Calculated properties

## indium monophosphide, C-for-P substitution neighboring antisite P on the In sublattice
r2SCAN results
lowest calculated energy vs. the NN pair (charge +1, separation 4.9 Å): 0.38 eV

## LiMnO(AsO4) (space group P-1)
r²SCAN+U results
Néel temperature: 31 K
T_ord (mean field): 100 K
Weiss constant θ: -64 K

## ullmannite-type IrSbSe(210) surface (space group P213, cubic)
r2SCAN results
specific surface energy: 1.4 J/m^2

## Na2EuIO6 (space group P21/c, monoclinic)
r2SCAN results
magnetic moment at the Eu site: 5.93 μ_B

## Mn2CoNi3Au2N (space group Fmm2)
OFR2 results
remark: doubtful: it includes the strain energy of another functional's geometry
ΔE_f: -0.1 eV atom⁻¹

## Zr3Rh2Cu (space group P4/mmm, tetragonal)
r²SCAN+rVV10 results
N(E) within ~0.4 eV of E_F: 0.797 states/eV per atom

## CsKTiO3(001) surface (space group C2/c, monoclinic)
r2SCAN results
specific surface energy: 0.4 J/m^2

## Li4TaO4 (space group I4/m)
r2SCAN results
ΔE_f: -2.4 eV atom⁻¹